Within r2SCAN, Hf2GaSi (space group Amm2) is found to have a volume per atom of 17.7 Å³ per atom. Within r2SCAN, cubic MoRu2Zn (space group Fm-3m) (at 10 GPa) is found to have a volume per atom of 13.5 Å³ per atom. Within r2SCAN, a random alloy of Ta0.233Ni0.767B (space group Cmcm) (remark: The cell didn't keep the structure that is given, since its atoms moved up to 1.1 Å from their sites, so its values are those of a distorted form) is found to have a volume per atom of 8.9 Å³ per atom. Pd6SbTe2 (space group I4mm) was studied in r2SCAN+rVV10, where its volume per atom equals 18.8 Å³ per atom.